First-principles data

AlBNP (space group P-6m2, no. 187) | PBE+D3(BJ) | conventional cell volume (4 atoms): 56.11 Å³
Fe2RhSi (space group R-3m) | r2SCAN | unit cell volume (hexagonal axes, 24 atoms): 288.2 Å³
orthorhombic perovskite sodium trifluoromanganate | PBEsol | volume of the conventional unit cell: 251.0 Å³ | number of atoms in the cell: 20
SnCa4LiGe2 (space group I4/mcm, no. 140) | r2SCAN | unit cell volume (32 atoms): 887.4 Å³
CdSnAl4O8 (space group F-43m) | PBE | unit-cell volume: 633.5 Å³ | number of atoms in the cell: 56
Sn8Ge4Pb3Si (space group P3m1, no. 156) | PBEsol | cell volume: 506.1 Å³ | number of formula units Z: 1 | volume per atom: 31.63 Å³
BeCd3S4 (space group I-42m, no. 121) | r2SCAN | volume of the conventional unit cell (16 atoms): 353.0 Å³
NaCu2H3S2O10 (space group C2/m) | r2SCAN+U | unit cell volume: 356.0 Å³ | number of formula units Z: 2
Cu2Ca3Si2 (space group Immm, no. 71) | r2SCAN | unit cell volume (Z = 2): 320.0 Å³
Sn2WS6 (space group P-3m1, no. 164) | LDA | conventional cell volume: 178.5 Å³ | number of atoms in the cell: 9
V2NbTaC3 (space group R3m, no. 160) | PBEsol | unit-cell volume (hexagonal axes, Z = 3): 228.3 Å³
VSnO4 (space group Cmmm, no. 65) | r2SCAN | volume of the unit cell: 131.2 Å³ | number of atoms in the cell: 12
KIO3 (potassium iodate) (space group R3c, no. 161) | PET-OMAD-S (machine-learned potential) | unit cell volume (hexagonal axes): 507.2 Å³ | number of formula units Z: 6
Cu3CTe (space group Pmmm) | LDA | volume of the unit cell (Z = 1): 72.33 Å³
Pd2Ti (space group I4/mmm, no. 139) | AM05 | unit cell volume (Z = 2): 89.15 Å³
NiOBr (space group Pmmn) | BEEF-vdW | conventional cell volume (Z = 2): 106.6 Å³
Rh4Pt3Se13 (space group P3, no. 143) | r2SCAN+rVV10 | unit cell volume: 801.6 Å³ | number of formula units Z: 2 | volume per atom: 20.04 Å³
Sn3PbO8 (space group Cmmm, no. 65) | SevenNet-0+D3(BJ) (machine-learned potential) | unit-cell volume (24 atoms): 308.7 Å³
SnCaF6 (space group Fm-3m, no. 225) | PET-OMat-S (machine-learned potential) | cell volume (Z = 4): 620.9 Å³ | volume per atom: 19.40 Å³
BeAg2SnTe3Se (space group P1) | r2SCAN | unit cell volume (8 atoms): 230.5 Å³ | volume per atom: 28.81 Å³
YNi9In2 (space group R-3m) | r2SCAN | cell volume V (hexagonal axes, Z = 3): 480.2 Å³
1T-hafnium(IV) telluride | LDA | unit cell volume: 82.21 Å³ | number of atoms in the cell: 3
Rb4PbCu3F12 (space group Im-3m) | r2SCAN+U | volume of the conventional unit cell (Z = 2): 618.4 Å³
AlS (aluminium monosulfide) (space group Pnnm, no. 58) | r2SCAN | conventional cell volume (8 atoms): 185.5 Å³
Nb2CAs MAX phase | MACE-MPA-0 (machine-learned potential) | conventional cell volume: 116.9 Å³ | number of atoms in the cell: 8
NiCo3Ti2Si4 (space group C222, no. 21) | r2SCAN | unit cell volume (Z = 2): 251.7 Å³
In2GaNaCl6 (space group R-3, no. 148) | r2SCAN+SOC | volume of the unit cell (hexagonal axes, 30 atoms): 779.7 Å³ | volume per atom: 25.99 Å³
InCuSr2O3S (space group P4/nmm, no. 129) | PBEsol | unit cell volume: 255.1 Å³ | number of formula units Z: 2
InAu2Mg3 (space group P4/mmm, no. 123) | SG4 | unit-cell volume (Z = 1): 113.1 Å³
BiAsSeTe2 (space group R3m) | optB88-vdW | cell volume (hexagonal axes): 468.9 Å³ | number of formula units Z: 3
AlScCdTe4 (space group I-4, no. 82) | PBE | volume of the conventional unit cell: 495.3 Å³ | number of atoms in the cell: 14 | volume per atom: 35.38 Å³
Ta2HfO4 (space group I4_1/amd, no. 141) | PBEsol | unit-cell volume (Z = 4): 304.8 Å³